We ran Boltzmann equation in PET-MAD, on a structure that the potential relaxed and DFT didn't on Rb₂Si₄O₉ (space group P1̄) (temperature: 300) and found that its average phonon thermal conductivity at 300 K from Boltzmann transport with an ML potential is 1.29 W m⁻¹ K⁻¹, its maximum directional lattice thermal conductivity κ_lat at T = 300 K (BTE with MLIP force constants) is 1.92 W m⁻¹ K⁻¹, its phonon thermal conductivity κph in the direction where it is lowest, from the Boltzmann equation with an ML potential at 300 K is 0.57 W m⁻¹ K⁻¹, its ratio of maximum to minimum directional lattice thermal conductivity at 300 K from the Boltzmann transport equation with a machine learning interatomic potential is 3.39, its mean phonon thermal conductivity κph at 300 K for isotopically pure material (Boltzmann transport, machine-learned force field) is 1.29 W m⁻¹ K⁻¹ and its average phonon linewidth as a percentage of frequency at 300 K from a BTE calculation with a machine learning potential (MLP) is 6.47 %.